Computed values

According to r2SCAN+rVV10, Ca₂CoO₆Ru in R-3, no. 148 has a unit cell volume (hexagonal axes) of 319.2 Å³ and a number of formula units Z of 3.
At the DFT-LDA level, CdIr₂Y₂ in Immm, no. 71 shows a unit cell volume of 202.1 Å³ and a number of atoms in the cell of 10.
At the PET-OMAD-S (machine-learned potential) level, CsGaTe2 in C2 shows a unit cell volume (Z = 4) of 717.7 Å³ and a volume per atom of 44.86 Å³.
At the RPBE level, theta-Al₁₃Fe₄ shows a unit cell volume of 1497 Å³ and a number of atoms in the cell of 102.
At the WC level, TiMn2Mg in P4/mmm (remark: doubtful) shows a unit cell volume (Z = 1) of 55.80 Å³.
At the r2SCAN meta-GGA level, Hf₅N₆Zr in C2/m, no. 12 shows a unit cell volume (Z = 2) of 279.8 Å³.
At the SevenNet-l3i5 (machine-learned potential) level, Ge₁₃Sn in Cm, no. 8 shows a unit cell volume (28 atoms) of 685.8 Å³ and a volume per atom of 24.49 Å³.
According to r2SCAN meta-GGA, FrNbO₈P₂ in C2/m, no. 12 has a unit cell volume of 417.6 Å³ and a number of atoms in the cell of 24.
At the SevenNet-0 (machine-learned potential) level, Sr2SbNbO6 in Pmm2 shows a unit cell volume (Z = 1) of 166.3 Å³.
At the DFT-LDA level, MgO₂Zn in Cm, no. 8 shows a unit cell volume of 186.2 Å³ and a number of formula units Z of 4.
At the PET-OMAD-S (machine-learned potential) level, Al₂Ca₂Cu₅ in P4/mmm, no. 123 shows a unit cell volume (9 atoms) of 152.2 Å³ and a volume per atom of 16.91 Å³.
At the r2SCAN meta-GGA level, Pt₄ScZn₃ in I4/mmm, no. 139 shows a unit cell volume of 237.9 Å³ and a number of formula units Z of 2.
At the r2SCAN+rVV10 level, BiTa₃ in Pm-3n, no. 223 shows a unit cell volume of 151.3 Å³ and a number of formula units Z of 2.
At the r2SCAN meta-GGA level, Co₄S₈Sn in F-43m, no. 216 shows a unit cell volume of 924.6 Å³ and a number of formula units Z of 4.
According to MACE-MPA-0 (machine-learned potential), RuTa₅ in C2/m, no. 12 has a unit cell volume (12 atoms) of 208.8 Å³.
According to r2SCAN+rVV10, AlGa₂InO₆ in R3, no. 146 has a unit cell volume (hexagonal axes) of 297.9 Å³ and a number of formula units Z of 3.
At the r2SCAN meta-GGA level, PtSbSe in Pmn2₁, no. 31 shows a unit cell volume (6 atoms) of 135.7 Å³.
At the MACE-MPA-0 (machine-learned potential) level, SnPb5S4Se2 in Cmmm shows a unit cell volume of 669.3 Å³ and a number of formula units Z of 2.
According to r2SCAN0, BeCl₄Li₂ in Pnma, no. 62 has a unit cell volume (28 atoms) of 521.6 Å³ and a volume per atom of 18.63 Å³.
At the DFT-LDA level, N₂NaTa in R-3m, no. 166 shows a unit cell volume (hexagonal axes, 12 atoms) of 137.1 Å³.
According to r2SCAN meta-GGA, La₄Se₃Si₃Y₂ in C2/m, no. 12 has a unit cell volume (24 atoms) of 679.6 Å³.
According to r2SCAN meta-GGA, BaSrW2O8 in I-4 has a unit cell volume of 379.5 Å³ and a number of formula units Z of 2.
According to r2SCAN+rVV10, HgSnGaF6 in P3 has a unit cell volume of 125.1 Å³, a number of formula units Z of 1 and a volume per atom of 13.90 Å³.
At the r2SCAN meta-GGA level, LaRh6P4 in P-6 shows a unit cell volume of 160.9 Å³ and a number of formula units Z of 1.
According to r2SCAN-L, Ba₃H₄S₂Sr in Cm, no. 8 has a unit cell volume of 485.8 Å³, a number of formula units Z of 2 and a volume per atom of 24.29 Å³.
According to r2SCAN meta-GGA, As₃BrCl₁₄ in I4/m, no. 87 has a unit cell volume (Z = 2) of 997.7 Å³.
At the r2SCAN meta-GGA level, Cu2InFeSe4 in I-42m shows a unit cell volume of 366.1 Å³, a number of atoms in the cell of 16 and a volume per atom of 22.88 Å³.
At the r2SCAN meta-GGA level, GeP₃Pt₄Sr₄ in P2₁, no. 4 shows a unit cell volume of 537.1 Å³, a number of formula units Z of 2 and a volume per atom of 22.38 Å³.
At the r2SCAN meta-GGA level, Au₅Ge₃La₂ in Ibam, no. 72 shows a unit cell volume of 851.2 Å³ and a number of atoms in the cell of 40.
According to r2SCAN+rVV10, TlSrBr2Cl in Cmcm has a unit cell volume (20 atoms) of 662.0 Å³.
According to DFT-LDA, PtSe₂ in P6₃/mmc, no. 194 has a unit cell volume of 118.8 Å³ and a number of atoms in the cell of 6.
At the r2SCAN meta-GGA level, In₂La₄O₄Te₃ in I4/mmm, no. 139 shows a unit cell volume (Z = 2) of 652.9 Å³.